Calculated properties

CuAu-ordered GaAlAs2 in P-4m2 | HSE06+D3 | total spin moment 0.00 μB per formula unit